DFT results

We ran HSE06 on CuLa₄O₇ (C2/m) and found that its computed least direct gap is 3.35 eV.

When the SrBa₃Sb₂O₉(1̄11) surface (P1̄) is calculated with r2SCAN (remark: perhaps lowered by a distortion), the surface energy is 1.07 J/m2.

When W₃Ta₄Ti₄ (C2/m) is calculated with r2SCAN, the elastic constant (C44) is 78.7 GPa, the elastic constant (C55) is 76.7 GPa, the elastic constant (C66) is 59.4 GPa, the elastic constant (C15) is -7.3 GPa, the elastic constant (C25) is 5.0 GPa and the elastic constant (C35) is -1.8 GPa.

We ran r2SCAN on MgGa2Al (Pnma) and found that its absorption of a small sphere in water (400 to 700 nm) is 5.3 μm²/μm³ and its absorption of a small sphere in water (700 to 1350 nm) is 2.0 μm²/μm³.

When Al₂Sr₅Si₂N₈ (Pbcn) is calculated with r²SCAN + spin-orbit coupling, the valence spin splitting is 0.00 meV, the valence spin splitting coefficient α is 0.00 eV Å, the conduction spin splitting is 0.00 meV and the conduction spin splitting coefficient α is 0.00 eV Å.

When HfMnBa₂Te₅ (Cmc2₁) is calculated with r²SCAN+rVV10, the mean Bader basin volume (Ba) is 28.2 Å³, the mean Bader basin volume (Mn) is 16.3 Å³, the mean Bader basin volume (Hf) is 15.7 Å³ and the mean Bader basin volume (Te) is 43.8 Å³.

We ran r2SCAN on GaIrNi₂ (F4̄3m) and found that its volume is 12.3 Å³/atom.

We ran r2SCAN on ZnY₂BaO₅ (Pnma) (at 600 K) and found that its lattice thermal conductivity within one 100 nm grain (a) is 1.7 W/(m K), its lattice thermal conductivity within one 100 nm grain (b) is 2.1 W/(m K) and its lattice thermal conductivity within one 100 nm grain (c) is 1.6 W/(m K).

When Gd₃WO₉B (P6₃) is calculated with r2SCAN, the highest mode slope is 3.5 cm-1/GPa, the highest mode Gruneisen parameter is 0.35, the least Gruneisen parameter of modes from 50 cm-1 is -0.16 and the bulk modulus is 134 GPa.

When TaCrFe4 (P-3m1) is calculated with r2SCAN, the formation energy is 0.08 eV/atom.

When Li₃Na₃TePo₂ (Imm2) is calculated with PBEsol, the electron effective mass is 0.17 m_e.

We ran r²SCAN+rVV10 on PmLiTe₂ (R3̄m) and found that its electron effective mass is 0.38 m_e.

We ran B3LYP on CdB2O4 (Cccm) and found that its computed band gap is 4.85 eV.

When Mg2ScTaO6 (R3) is calculated with HSE06, the computed band gap is 6.09 eV.

When a Co atom occupying a Ti lattice site in Ruddlesden–Popper TiNdNaO₄ (P4/nmm) is calculated with DD-RSH-CAM (remark: The perfect crystal gains by a distortion that a defect or a carrier set off in another calculation, so it is probably unstable at 0 K, and these numbers are for the undistorted form; 4f levels left out), the transition level above valence band (+2/-1) is 1.36 eV, the transition level below conduction band (+2/-1) is 4.63 eV, the transition level above valence band (-1/-2) is 4.17 eV and the transition level below conduction band (-1/-2) is 1.83 eV.

We ran HSE06 on NiCuK₂F₆ (P4/mmm) and found that its computed band gap is 2.34 eV.

When Ca4MgB3N6 (Im-3m) is calculated with r2SCAN, the field gradient's asymmetry (B) is 0.00, the quadrupole coupling size (B) is 3.38 MHz, the highest NQR line (B) is 1.69 MHz, the field gradient Vzz (N) is -0.53 ×10²¹ V/m², the field gradient's asymmetry (N) is 0.00 and the quadrupole coupling size (N) is 0.262 MHz.

When an Ir vacancy defect in IrSbAs (P2₁/c) is calculated with r²SCAN with HSE06 band edges (remark: further charges may be stable), the unpaired electrons (charge 0) is 1 and the unpaired electrons (charge -2) is 1.

When ScAuO₂ (R3̄m) is calculated with HSE06, the volume is 13.8 Å³/atom.

When Pnma YF3(010) on F-43m ZnTe(110) is calculated with r²SCAN+rVV10, the work of separation is 0.27 J/m², the shortest distance across is 2.62 Å and the interface dipole is 0.08 eV.

We ran r²SCAN+rVV10 on ThSr₂S₄ (I4̄2d) and found that its density is 5.33 g/cm³ and its cohesive energy is 5.62 eV/atom.

When CuNiSc (Cmcm) is calculated with r2SCAN, the phonon energy below which half of the resistivity at 77 K lies is 14 meV.

We ran r2SCAN on Ir₅Ca₂Si₄ (Fmmm) and found that its nearest neighbours (Ir–Si) is 2.36 Å and its nearest neighbours (Ca–Si) is 3.22 Å.

We ran r²SCAN-L on the In₄SbSe₃(100) surface (I4/mmm) (14.7 Å film) (remark: doubtful: it includes the strain energy of another functional's geometry) and found that its surface energy is 0.27 J/m2.